Calculated properties

At the r2SCAN meta-GGA level, the scandium molybdenum boride ScMo₃B₄ (Amm2, orthorhombic) shows a unit cell volume of 171.7 Å³ and a number of formula units Z of 2.
According to r2SCAN meta-GGA, Mg4Te3S (Amm2) has a volume of the conventional unit cell of 508.6 Å³ and a number of formula units Z of 2.
At the r2SCAN meta-GGA level, Y₆SbTe₃S₂ (C2/m, monoclinic) shows a unit cell volume of 639.0 Å³ and a number of formula units Z of 2.
According to MACE-MPA-0 (machine-learned potential), Fe3W (Fm-3m) has a cell volume of 198.7 Å³ and a number of atoms in the cell of 16.
According to r2SCAN meta-GGA, Sc2MgZn3 (P-3m1) has a unit cell volume (6 atoms) of 107.3 Å³.
According to DFT (PBEsol), the Mo-Ru-Co compound MoRuCo₂ (P4/mmm, tetragonal) has a unit cell volume of 48.21 Å³ and a number of formula units Z of 1.
According to SevenNet-l3i5 (machine-learned potential), SnHf3O8 (C2/m) has a cell volume of 305.0 Å³ and a number of atoms in the cell of 24.
According to PET-MAD-S 1.6+D3(BJ) (machine-learned potential), zinc cyanamide (R3̄m, rhombohedral) has a volume of the conventional unit cell (hexagonal axes) of 125.1 Å³ and a number of atoms in the cell of 12.
At the r2SCAN meta-GGA level, the Y-Mg-In compound Y₅MgIn₆ (Immm, orthorhombic) shows a unit-cell volume (24 atoms) of 619.0 Å³ and a volume per atom of 25.79 Å³.
At the r2SCAN meta-GGA level, the platinum zinc silicide PtZnSi (Pnma, orthorhombic) shows a volume of the conventional unit cell (Z = 4) of 176.9 Å³ and a volume per atom of 14.74 Å³.
According to EAM (force field), the Cu-Ag-Al compound CuAg₄Al (Pm, monoclinic) has a volume of the conventional unit cell of 97.21 Å³ and a number of formula units Z of 1.
According to r²SCAN+rVV10, Ag2SbBr6 (Pnnm) has a volume of the unit cell of 516.6 Å³ and a number of atoms in the cell of 18.
At the DFT (PBEsol) level, Hf3Mo2N5 (R-3m) shows a unit cell volume (hexagonal axes, 30 atoms) of 322.1 Å³.
At the r2SCAN meta-GGA level, the beryllium tungsten nitride Be₃WN₄ (P6₃mc, hexagonal) shows a cell volume of 142.7 Å³ and a number of atoms in the cell of 16.
According to DFT (PBEsol), Cd2BO3F (R-3c) has a unit-cell volume (hexagonal axes, Z = 6) of 858.8 Å³ and a volume per atom of 20.45 Å³.
At the PET-OMat-S (machine-learned potential) level, the Ru-Pt-Ga compound RuPtGa₂ (P4/mmm, tetragonal) shows a volume of the conventional unit cell of 57.75 Å³ and a number of formula units Z of 1.
At the r2SCAN meta-GGA level, InZr4Te8 (P-3m1) shows a unit cell volume (Z = 1) of 472.7 Å³.
According to r²SCAN+rVV10, PtSn3O5 (C2/c) has a unit cell volume (144 atoms) of 1892 Å³.
At the r2SCAN meta-GGA level, Be₄KSbO₇ (P6₃mc, hexagonal) shows a cell volume V of 232.4 Å³, a number of formula units Z of 2 and a volume per atom of 8.940 Å³.
At the DFT (PBEsol) level, antiperovskite AlSc₃C shows a unit cell volume of 89.39 Å³ and a number of atoms in the cell of 5.
At the r²SCAN-L level, the Mg-Zn compound MgZn (Cmmm, orthorhombic) shows a conventional cell volume of 138.0 Å³, a number of formula units Z of 4 and a volume per atom of 17.24 Å³.
According to r²SCAN+rVV10, NaUO₄H (R3m, rhombohedral) has a unit cell volume (hexagonal axes, Z = 3) of 236.0 Å³.
At the DFT-LDA level, ordered BaI₁.₂₅Cl₀.₇₅ (Pm, monoclinic) shows a cell volume V (12 atoms) of 416.5 Å³.
According to r2SCAN meta-GGA, the lead beryllium zinc selenide PbBe₂ZnSe₄ (Pm, monoclinic) has a cell volume of 182.0 Å³ and a number of formula units Z of 1.
At the DFT-LDA level, the Ti-Nb compound Ti₅Nb (P6/mmm, hexagonal) shows a volume of the unit cell (6 atoms) of 96.71 Å³.
According to r2SCAN meta-GGA, the Ti-Ta compound Ti₃Ta₇ (C2/m, monoclinic) has a volume of the conventional unit cell (Z = 2) of 355.5 Å³ and a volume per atom of 17.78 Å³.
At the r²SCAN+rVV10 level, Al₂Mn₅K₃Ge₂O₁₈ (C2/m, monoclinic) shows a volume of the unit cell (Z = 4) of 1374 Å³.
At the DFT (PBEsol) level, L21 Fe2MnGa (Fm-3m) (remark: not the ground state) shows a cell volume V of 176.8 Å³ and a number of formula units Z of 4.
At the r²SCAN+rVV10 level, VIBr₂ (Cmcm, orthorhombic) shows a volume of the conventional unit cell (16 atoms) of 490.7 Å³.
At the DFT (PBEsol) level, the yttrium zinc oxide YZn₂O₆ (P3̄1m, trigonal) shows a unit-cell volume of 106.1 Å³, a number of atoms in the cell of 9 and a volume per atom of 11.79 Å³.
According to DFT (PBEsol), Hf2Nb2C3 (C2/m) has a volume of the conventional unit cell of 183.7 Å³, a number of atoms in the cell of 14 and a volume per atom of 13.12 Å³.
At the r2SCAN meta-GGA level, Gd2ICl5 (Amm2) shows a unit cell volume of 458.2 Å³ and a number of formula units Z of 2.